Calculated properties

At the HSEsol level, SrGe2VO6 (C2/c) shows a cell volume V (40 atoms) of 497.2 Å³. According to DFT (LDA), monoclinic OsSbS (P2₁/c) has a cell volume V of 214.5 Å³ and a number of atoms in the cell of 12.